Computed values

- Rh$_3$CoSb$_4$ (Pm, monoclinic): r²SCAN electronic density of states N(E$_F$) with SO coupling 0.39 per eV per atom
- Cu6AuAl (P-6m2): r²SCAN electronic density of states N(E$_F$) with SO coupling 0.26 per eV per atom